Formula & Symmetry & Functional & Remark & Result & experimental value \\
\hline
NaCl-type YbS & - & revPBE+D3 & - & a-axis length 5.466 Å & a = 5.692 Å \\
melt-quenched amorphous Ge–As–Te (29 at.% Ge, 12 at.% As and 59 at.% Te) & - & r2SCAN+rVV10 & a learned potential made the glass; this method failed its lab check; its conductivities tend to be low & harmonic (Allen-Feldman) thermal conductivity at 100 K 0.126 W/(m K); harmonic (Allen-Feldman) thermal conductivity at 150 K 0.131 W/(m K); harmonic (Allen-Feldman) thermal conductivity at 200 K 0.133 W/(m K); harmonic (Allen-Feldman) thermal conductivity at 250 K 0.134 W/(m K); harmonic (Allen-Feldman) thermal conductivity at 400 K 0.135 W/(m K); harmonic (Allen-Feldman) thermal conductivity at 500 K 0.135 W/(m K) & - \\
P-3m1 Nd2O3(0001) on R-3m Sr2NI(0001) & - & r2SCAN+rVV10 & - & work of separation W_sep 0.43 J/m²; minimum distance across the interface d_min 3.34 Å; interfacial dipole energy 0.10 eV & - \\
CaInVF6 & P312 & r2SCAN & - & highest spin magnetic moment among all atomic sites 1.856 Bohr magnetons & - \\